DFT results

Formula & Symmetry & Theory & g(E_F) [per eV per atom] \\
\hline
intermetallic Er₅Bi₃ & Pnma, #62 & r2SCAN+rVV10 & 0.66 \\
strontium lanthanum telluride (SrLa₂Te₃) & P3̄m1, #164 & r2SCAN+rVV10 & 0.44 \\
Nb₈PdGe₂Sb₄ & I4̄2m, #121 & r2SCAN meta-GGA & 0.52 \\
intermetallic Sr₄CaAg₂ & P2₁/m, #11 & r2SCAN meta-GGA & 0.86 \\
Pd₈SiSb₂ & C2/m, #12 & r2SCAN meta-GGA & 0.29 \\
Ta4W3Al & Pmmm & r2SCAN meta-GGA & 0.49 \\
intermetallic Ni₃IrZn & P2₁/c, #14 & r2SCAN meta-GGA & 0.77 \\
intermetallic Sc₄Ni₂RuGa & R3̄m, #166 & r2SCAN meta-GGA & 0.50 \\